DFT results

According to r2SCAN+rVV10, C8H20Cu3N2O14P4 in P-1 has a magnetic polarization J of 0.025 T.

At the r2SCAN level, Y5Mg4Cu in P4/mmm shows a magnetic polarization J of 0.035 T and a spin polarization P at the Fermi energy of 8 %.

According to r2SCAN+U, ZnNiO(AsO$_4$) in Pnma, no. 62 has a magnetic polarization J of 0.12 T.

At the r2SCAN+U+rVV10 level, CsK$_2$VCl$_6$ in R3, no. 146 shows a magnetic polarization J of 0.073 T.

According to r2SCAN, Ac$_2$MgRuO$_6$ in Fm$\bar{3}$m, no. 225 has a magnetic polarization J of 0.18 T.

At the r2SCAN+U level, CeAl$_2$PuO$_6$ in C2, no. 5 shows a magnetic polarization J of 0.66 T.

At the r2SCAN level, V$_4$GaGeN$_2$ in P$\bar{6}$m2, no. 187 shows a magnetic polarization J of 0.036 T and a spin polarization P at the Fermi energy of -9 %.

At the r2SCAN+U level, NiCrO(PO$_4$) in C2/c, no. 15 shows a magnetic polarization J of 0.14 T.